Computed values

compound  space group  case  functional  remark  result
AlGeTe3  -  Ga substituting for Ge in a sheet, 1 in 4  GGA-PBEsol  -  electronic DOS in a window of about ±0.4 eV centered on the Fermi energy 0.368 states/eV per atom
ScNbRuRh  F-43m  neutral Sc-on-Rh antisite, 32-atom cell  HSE12s  -  electronic DOS in a window of about ±0.4 eV centered on the Fermi energy 0.699 states/eV per atom
MnAl  P4/mmm  Pt substituting for Al, 1 in 16  HSE06  -  electronic DOS in a window of about ±0.4 eV centered on the Fermi energy 0.398 states/eV per atom; degree of spin polarisation around EF -35.76 %; total magnetic moment per cell 54.66 Bohr magnetons; maximum spin magnetic moment on a single atom 3.692 Bohr magnetons
tetragonal Pt5TlAs  P4/mmm  neutral missing Tl atom, periodic cell with 28 atoms  optB88-vdW  -  electronic DOS in a window of about ±0.4 eV centered on the Fermi energy 0.518 states/eV per atom
cubic BaMoO3  -  -  r2SCAN+rVV10  -  electronic DOS in a window of about ±0.4 eV centered on the Fermi energy 0.394 states/eV per atom
trigonal HfNb2Ti3N6  P312  with the lattice vectors of HfNb2Mo3N6  HSE06  -  electronic DOS in a window of about ±0.4 eV centered on the Fermi energy 0.393 states/eV per atom
rhombohedral Ta2MoCo9  R3m  -  r²SCAN  -  electronic DOS in a window of about ±0.4 eV centered on the Fermi energy 0.844 states/eV per atom
tetragonal Rb5Hg19  I4/m  neutral native Hg interstitial, periodic cell with 24 atoms  vdW-DF-C09  -  electronic DOS in a window of about ±0.4 eV centered on the Fermi energy 0.357 states/eV per atom
2H-NbS2  -  substitutional Si impurity at the S site, on 1 of 16 sublattice sites  rev-vdW-DF2  -  electronic DOS in a window of about ±0.4 eV centered on the Fermi energy 0.486 states/eV per atom
cubic TiAgCu4  F-43m  neutral missing Ti atom, periodic cell with 24 atoms  optB86b-vdW  -  electronic DOS in a window of about ±0.4 eV centered on the Fermi energy 0.619 states/eV per atom
monoclinic ZrTa3SiGe3Te4  Cm  -  SOGGA11  -  electronic DOS in a window of about ±0.4 eV centered on the Fermi energy 0.418 states/eV per atom
PdNi3GeSi3  R3  neutral Ni vacancy, 32-atom cell  r2SCAN-L  doubtful: the average over energy may be far from the value at the Fermi level itself, and can even change the other way  electronic DOS in a window of about ±0.4 eV centered on the Fermi energy 0.395 states/eV per atom
hexagonal AlTe  P63/mmc  -  HSE06  -  electronic DOS in a window of about ±0.4 eV centered on the Fermi energy 0.289 states/eV per atom
trigonal CoAg  P-3m1  substitutional Cd impurity at the Ag site, on 1 of 18 sublattice sites  N12  -  electronic DOS in a window of about ±0.4 eV centered on the Fermi energy 0.789 states/eV per atom; degree of spin polarisation around EF -62.63 %; total magnetic moment per cell 28.99 Bohr magnetons; maximum spin magnetic moment on a single atom 1.659 Bohr magnetons
tetragonal La2Rh2Au  P4/mbm  neutral La-on-Au antisite, periodic cell with 30 atoms  HSE12s  -  electronic DOS in a window of about ±0.4 eV centered on the Fermi energy 0.492 states/eV per atom
monoclinic Cd5HgO6  C2/m  ε_biax = +0.8% in the (001) plane  optB88-vdW  -  electronic DOS in a window of about ±0.4 eV centered on the Fermi energy 0.303 states/eV per atom; E_strain 1.073 meV atom⁻¹; mean in-plane stress σ∥ (positive = tensile) 1.593 GPa
hexagonal Cu3Sn  P63/mmc  -  TM  -  electronic DOS in a window of about ±0.4 eV centered on the Fermi energy 0.263 states/eV per atom
monoclinic RuCo2Ni2  C2/m  -  HSE06  doubtful: the cell isn't fully relaxed  electronic DOS in a window of about ±0.4 eV centered on the Fermi energy 0.438 states/eV per atom; degree of spin polarisation around EF -42.88 %; maximum spin magnetic moment on a single atom 2.036 Bohr magnetons
tetragonal MnRu2As  P4/mmm  neutral missing Mn atom, periodic cell with 32 atoms  r2SCAN+rVV10  -  electronic DOS in a window of about ±0.4 eV centered on the Fermi energy 0.542 states/eV per atom; degree of spin polarisation around EF 54.41 %; total magnetic moment per cell 24.11 Bohr magnetons; maximum spin magnetic moment on a single atom 3.610 Bohr magnetons
trigonal Pt5SSe4Te5  P3m1  ε_biax = -0.5% in the (0001) plane  rev-vdW-DF2  -  electronic DOS in a window of about ±0.4 eV centered on the Fermi energy 0.389 states/eV per atom; E_strain 0.578 meV atom⁻¹; mean in-plane stress σ∥ (positive = tensile) -0.829 GPa
orthorhombic Ca7Sn2GeN2  Cmmm  neutral missing Ca atom (site 2 of 4), periodic cell with 24 atoms  GGA-PBEsol  -  electronic DOS in a window of about ±0.4 eV centered on the Fermi energy 0.359 states/eV per atom
tetragonal Zr3Pd4P4  I-42m  -  SCAN  -  electronic DOS in a window of about ±0.4 eV centered on the Fermi energy 0.272 states/eV per atom
hexagonal HfNiAl  P-62m  -  LDA  -  electronic DOS in a window of about ±0.4 eV centered on the Fermi energy 0.487 states/eV per atom
tetragonal Rh2AuIn  P4/mmm  substitutional Ga impurity at the Au site, doped with 12.5% gallium  GGA-PBEsol  -  electronic DOS in a window of about ±0.4 eV centered on the Fermi energy 0.793 states/eV per atom